{"compound": "Hf5ScN6", "space_group": "C2/m, no. 12", "system": "neutral hafnium vacancy (site 1 of 3), supercell of 36 atoms", "method": "DFT (PBEsol)", "density of states within about 0.4 eV of the Fermi energy [states/eV per atom]": 0.205}
{"compound": "Zn3Ag3Mg", "space_group": "P63/m, no. 176", "method": "r2SCAN meta-GGA", "heat of formation [eV/atom]": -0.08}